Calculated properties

r2SCAN+rVV10 gives C8H8O2 in P21/c a mean Bader charge (C) of 0.17 e, a mean Bader charge (H) of 0.14 e and a mean Bader charge (O) of -1.23 e.
r2SCAN gives lithium strontium aluminum fluoride (LiSrAlF₆) in P3̄1c, no. 163 a formation energy of -3.87 eV per atom.
r2SCAN predicts that U₂Ir₂In intermetallic in P4/mbm, no. 127 has a density of states within about 0.2 eV of the Fermi level of 1.256 states/eV per atom, a spin polarisation near the Fermi level of 47.48 % and a largest spin moment on one atom of 1.801 μB.
r2SCAN+rVV10 gives CuC₄N₂H₄Cl₂ in C2/m, no. 12 (remark: without LO-TO splitting) a highest zone-center phonon of 3229 cm⁻¹.